formula	symmetry	method	average volume per atom [A^3/atom]
Sr2Pd4InAs3	P-4m2	r²SCAN	21
Rb2Sc2Bi2Se	No. 139	optPBE-vdW	35